First-principles data

crystal & symmetry & theory & Cr-3d N(EF) per eV per Cr atom & Al-3p N(EF) per eV per Al atom & C-2p N(EF) per eV per C atom \\
\hline
Cr2AlC (chromium aluminum carbide) & No. 160 & DFT-r2SCAN & 0.76 & 0.056 & 0.079 \\